formula; symmetry; functional; result
MgZr2Al; P4/mmm, no. 123; DFT-r2SCAN; bulk elastic modulus 81 GPa
KHg2O2I; P6_222, no. 180; r²SCAN+rVV10; "distance between the nearest mercury and oxygen atoms 2.01 angstrom; distance between the nearest potassium and oxygen atoms 2.63 angstrom; distance between the nearest mercury and iodine atoms 3.43 angstrom"
MgHgZnS3; Imm2; SevenNet-l3i5+D3(BJ) (machine-learned potential); bulk elastic modulus 62 GPa
Ba3Fe2TiO9; P6_3mc, no. 186; r²SCAN+U; "largest sphere-integrated spin magnetisation 3.93 μ_B; mean spin splitting ⟨ΔE_s⟩ of the filled bands (topmost 1 eV) 0.012 eV; average spin splitting within 1 eV above the conduction band minimum 0.002 eV; altermagnetic stabilisation energy, min E_other − min E_AM 0.9 meV per magnetic atom"
Fm-3m Pt(110) on C2/m Ga2O3(100); -; r²SCAN+rVV10; "shortest interfacial contact distance 2.27 angstrom; interfacial dipole 0.74 eV"
Li4GaBr5; P3m1; DFT-r2SCAN; E_g (r2SCAN, no SOC) 2.34 eV
La4NiRh2; Fdd2, no. 43; DFT-r2SCAN; "rhodium 4d occupation number per atom 8.4; E_F-referenced center of mass of the occupied Rh 4d partial DOS -2.68 eV"
Y2MgCu3Ga4; P-4m2, no. 115; DFT-r2SCAN; "unscreened free-carrier plasma energy ħω_p 5.53 eV; lowest bare plasma energy over all polarisations 4.71 eV; lowest plasmon energy 13.89 eV; −ε_1/ε_2 at 633 nm 0.21; solar absorptance α_s (opaque) 36 %; luminous transmittance of a 10 nm thick film 31 %"